## rhombohedral Hg₂SeTe [R3m]
PET-OMAD-S (machine-learned potential) results
cell volume V (hexagonal axes): 380.7 Å³
number of formula units Z: 3

## rhombohedral Ir₃La [R-3m]
PET-OMATPES (a learned potential that was trained on r2SCAN), at its own relaxed structure and not DFT's results
cell volume V (hexagonal axes): 668.9 Å³
number of atoms in the cell: 36